A S-on-Cd antisite in MgCd4S5 [I-4, tetragonal] was studied in r2SCAN+rVV10 with HSE06 band edges, where its number of singly occupied orbitals in the +2 charge state equals 0.00, its number of singly occupied orbitals in the +1 charge state equals 1, its number of singly occupied orbitals in the 0 charge state equals 0.00, its number of singly occupied orbitals in the -1 charge state equals 1 and its number of singly occupied orbitals in the -2 charge state equals 0.00. Within r2SCAN with HSE06 band edges, a Ni-for-Li substitution in RbLiMoO4 [Cc, monoclinic] is found to have a number of singly occupied orbitals in the +2 charge state of 3, a number of singly occupied orbitals in the +1 charge state of 2, a number of singly occupied orbitals in the 0 charge state of 1 and a number of singly occupied orbitals in the -1 charge state of 0.00. Within r2SCAN with HSE06 band edges, a native O interstitial in scheelite LaNbO4 is found to have a number of singly occupied orbitals in the +2 charge state of 0.00, a number of singly occupied orbitals in the +1 charge state of 1, a number of singly occupied orbitals in the 0 charge state of 0.00 and a number of singly occupied orbitals in the -2 charge state of 0.00. A native As interstitial in CaZn2As2 [P-3m1, trigonal] was studied in r2SCAN with HSE06 band edges, where its number of singly occupied orbitals in the 0 charge state equals 1 and its number of singly occupied orbitals in the -1 charge state equals 0.00. Within r2SCAN+rVV10 with HSE06 band edges, interstitial Te in Cd4Te3Se [Pmm2] is found to have a number of singly occupied orbitals in the +2 charge state of 0.00, a number of singly occupied orbitals in the +1 charge state of 1 and a number of singly occupied orbitals in the 0 charge state of 0.00. A Ti-for-Nb substitution in monoclinic SrNb2O6 (4e Wyckoff site, (x, y, z) = (0.48, 0.03, 0.36)) was studied in r2SCAN with HSE06 band edges, where its number of singly occupied orbitals in the +2 charge state equals 1, its number of singly occupied orbitals in the +1 charge state equals 0.00 and its number of singly occupied orbitals in the -1 charge state equals 0.00. Within r2SCAN with HSE06 band edges, the O vacancy in BaHf(BO3)2 [R-3c, rhombohedral] (remark: further charges may be stable) is found to have a number of singly occupied orbitals in the +2 charge state of 0.00, a number of singly occupied orbitals in the 0 charge state of 0.00, a number of singly occupied orbitals in the -1 charge state of 1 and a number of singly occupied orbitals in the -2 charge state of 0.00. An O-for-P substitution in MgBeSn2P4 [I-4, tetragonal] was studied in r2SCAN with HSE06 band edges, where its number of singly occupied orbitals in the +1 charge state equals 0.00, its number of singly occupied orbitals in the 0 charge state equals 1 and its number of singly occupied orbitals in the -1 charge state equals 0.00. Within r2SCAN with HSE06 band edges, the Ba vacancy in high-temperature BaSiO3 (remark: further charges may be stable) is found to have a number of singly occupied orbitals in the -1 charge state of 1 and a number of singly occupied orbitals in the -2 charge state of 0.00. F on O's site in CaCrO4 [I41/amd] was studied in r2SCAN with HSE06 band edges, where its number of singly occupied orbitals in the +1 charge state equals 0.00 and its number of singly occupied orbitals in the 0 charge state equals 1. A Ta-for-Hf substitution in monoclinic HfO2 [P2_1/c, monoclinic] was studied in r2SCAN with HSE06 band edges, where its number of singly occupied orbitals in the +1 charge state equals 0.00, its number of singly occupied orbitals in the 0 charge state equals 1, its number of singly occupied orbitals in the -1 charge state equals 2 and its number of singly occupied orbitals in the -2 charge state equals 1. A Cr-for-Ga substitution in beta-GaAlO3 was studied in r2SCAN with HSE06 band edges, where its number of singly occupied orbitals in the +3 charge state equals 0.00, its number of singly occupied orbitals in the +2 charge state equals 1, its number of singly occupied orbitals in the +1 charge state equals 2, its number of singly occupied orbitals in the 0 charge state equals 3 and its number of singly occupied orbitals in the -1 charge state equals 4. Within r2SCAN with HSE06 band edges, a Nb-for-Mo substitution in scheelite-type SrMoO4 [I4_1/a, tetragonal] (remark: further charges may be stable) is found to have a number of singly occupied orbitals in the +1 charge state of 0.00, a number of singly occupied orbitals in the 0 charge state of 1 and a number of singly occupied orbitals in the -1 charge state of 0.00. An As-on-Al antisite in Al2SbAs [P-4m2, tetragonal] was studied in r2SCAN+rVV10 with HSE06 band edges, where its number of singly occupied orbitals in the +2 charge state equals 0.00, its number of singly occupied orbitals in the +1 charge state equals 1 and its number of singly occupied orbitals in the 0 charge state equals 0.00. A K-for-Ba substitution in Ba4Ga2O7 [P2_1/c, monoclinic] (4e Wyckoff site, (x, y, z) = (0.25, 0.55, 0.79)) was studied in r2SCAN with HSE06 band edges, where its number of singly occupied orbitals in the 0 charge state equals 1 and its number of singly occupied orbitals in the -1 charge state equals 0.00. Within r2SCAN with HSE06 band edges, Al on Ti's site in LiTiF5 [C2/c] (remark: further charges may be stable) is found to have a number of singly occupied orbitals in the 0 charge state of 1 and a number of singly occupied orbitals in the -1 charge state of 0.00.